CdCl2-type NiO₂ by r2SCAN+rVV10 => bulk modulus 86 GPa
Co₂NiB₃ (space group Cmcm) by r²SCAN (remark: the magnetic order is undecided) => largest atomic moment 0.39 μB, magnetisation 0.00 T, size of the spin polarisation at Fermi level 0.0 %, lead of parallel spins over the best other order -3 meV per magnetic atom
Mn3NiZnGa (space group Amm2) by r²SCAN => largest atomic moment 3.82 μB, magnetisation 1.72 T, size of the spin polarisation at Fermi level 14 %, lead of parallel spins over the best other order 47 meV per magnetic atom
B2 CoAl (space group Pm-3m), -1% strain applied along the [001] axis by optB88-vdW => volume 11.4 Å³ per atom
NbSiC2 (space group P3m1) by GGA-PBEsol => lowest optical phonon at the zone centre (negative if imaginary) 51.51 cm⁻¹
δ′-LiAl3 (space group Pm-3m), (221) surface by r2SCAN+rVV10 => surface energy 1.05 J/m²
BaPt₂Zn₂ (space group I4/mmm) by r²SCAN => resistivity at 300 K of a square wire 8 nm wide in r2SCAN 35.2 μΩ cm
Ti₂NbAl₅ (space group P4/mmm) by RPBE => volume 16.5 Å³ per atom